First-principles data

According to DFT (r2SCAN), D019 Ti3In (P63/mmc) (remark: doubtful) has a density of states within about 0.2 eV of the Fermi level of 0.758 states/eV per atom.